DFT results

In$_{0.125}$Al$_{0.875}$P–Al$_{0.1875}$Ga$_{0.8125}$P heterointerface (substrate: GaP(001)) | HSE06+SOC | electron barrier from In$_{0.125}$Al$_{0.875}$P into Al$_{0.1875}$Ga$_{0.8125}$P: 0.437 eV | hole barrier from In$_{0.125}$Al$_{0.875}$P into Al$_{0.1875}$Ga$_{0.8125}$P: -0.297 eV | computed bandgap of In$_{0.125}$Al$_{0.875}$P: 2.093 eV | computed bandgap of Al$_{0.1875}$Ga$_{0.8125}$P: 2.233 eV
GaAs–In$_{0.6875}$Al$_{0.3125}$P heterointerface (substrate: GaAs(001)) | HSE06+SOC | electron barrier from GaAs into In$_{0.6875}$Al$_{0.3125}$P: 0.295 eV | hole barrier from GaAs into In$_{0.6875}$Al$_{0.3125}$P: 0.537 eV | computed bandgap of GaAs: 1.304 eV | computed bandgap of In$_{0.6875}$Al$_{0.3125}$P: 2.137 eV